First-principles data

crystal & symmetry & theory & remark & result \\
\hline
trigonal S$_{5}$SeTaV$_{2}$ & P3m1 & BEEF-vdW & doubtful: it relaxed to a cell whose proportions differ from the given one's by over 8% & cell volume V (9 atoms) 182.3 Å³; volume per atom 20.26 Å³ \\
monoclinic InO$_{4}$Zn$_{2}$ & P2/m & r2SCAN & - & cell volume V (56 atoms) 733.6 Å³ \\
monoclinic CuFe$_{3}$O$_{6}$ & Cm & r2SCAN & - & cell volume V (Z = 2) 214.0 Å³ \\
monoclinic Cu$_{3}$O$_{4}$Zn & Pc & r2SCAN & - & cell volume V (16 atoms) 161.4 Å³ \\
Sn2GeSi & R3m & PBE & - & cell volume V (hexagonal axes) 347.2 Å³; number of atoms in the cell 12 \\
Mg(NH2)2 & Ibam & r²SCAN+D3 & - & cell volume V (28 atoms) 279.4 Å³ \\
double perovskite Ba$_{2}$ILiO$_{6}$ & - & SevenNet-l3i5 (machine-learned potential) & - & cell volume V (40 atoms) 572.0 Å³ \\
orthorhombic Ge$_{2}$MoSi$_{4}$W$_{2}$ & Imm2 & PBE & - & cell volume V (18 atoms) 256.0 Å³ \\
orthorhombic CsFH$_{2}$ & Pmmn & r²SCAN+rVV10 & - & cell volume V (Z = 2) 145.1 Å³; volume per atom 18.14 Å³ \\
tetragonal Co$_{4}$Ge$_{4}$Sn$_{2}$Y & I$\bar{4}$2m & r2SCAN & - & cell volume V 357.3 Å³; number of atoms in the cell 22 \\
tetragonal AgGdOSe & I4$_{1}$md & PBEsol & - & cell volume V 303.6 Å³; number of formula units Z 4; volume per atom 18.98 Å³ \\
orthorhombic AgCu$_{2}$Pt & Ama2 & PBEsol & - & cell volume V (Z = 4) 219.4 Å³ \\